Simulation summary

- EuAu2 in Imma, No. 74: DFT (r2SCAN) modulus of elasticity in shear 21.4 GPa, tensile modulus 58.3 GPa, Poisson ratio 0.36, crystal density 12.8 g/cc, incompressibility K 65.7 GPa, universal elastic anisotropy (AU) 0.74
- CuNiAuO4 in Imma, No. 74: r2SCAN+U modulus of elasticity in shear 45.4 GPa, tensile modulus 125 GPa, Poisson ratio 0.37, crystal density 8.16 g/cc, incompressibility K 162 GPa, universal elastic anisotropy (AU) 0.27
- Sc3In7 in C2/m, No. 12: DFT (r2SCAN) modulus of elasticity in shear 36.7 GPa, tensile modulus 93.1 GPa, Poisson ratio 0.27, crystal density 6.87 g/cc, incompressibility K 67.3 GPa, universal elastic anisotropy (AU) 0.10
- Sr2FeNpO6 in P2_1/c, No. 14: r2SCAN+U modulus of elasticity in shear 49.1 GPa, tensile modulus 130 GPa, Poisson ratio 0.32, crystal density 6.79 g/cc, incompressibility K 120 GPa, universal elastic anisotropy (AU) 0.17
- GdZnAsO in P4/nmm, No. 129: DFT (r2SCAN) modulus of elasticity in shear 40.7 GPa, tensile modulus 105 GPa, Poisson ratio 0.29, crystal density 7.42 g/cc, incompressibility K 79.3 GPa, universal elastic anisotropy (AU) 0.98
- Pb2BiAuTe2S3 in Pmmn, No. 59: r2SCAN+rVV10 modulus of elasticity in shear 21.3 GPa, tensile modulus 55.7 GPa, Poisson ratio 0.31, crystal density 8.16 g/cc, incompressibility K 45.3 GPa, universal elastic anisotropy (AU) 4.3 [experiment: density = 8.34 g/cm³ (buckhornite, orthorhombic, calculated from X-ray cell)]
- Sc6P5S in C2/m, No. 12: DFT (r2SCAN) modulus of elasticity in shear 73.8 GPa, tensile modulus 179 GPa, Poisson ratio 0.21, crystal density 3.39 g/cc, incompressibility K 104 GPa, universal elastic anisotropy (AU) 0.25
- YCoCuSi2 in I-4m2, No. 119: DFT (r2SCAN) modulus of elasticity in shear 89.0 GPa, tensile modulus 218 GPa, Poisson ratio 0.22, crystal density 5.83 g/cc, incompressibility K 130 GPa, universal elastic anisotropy (AU) 0.12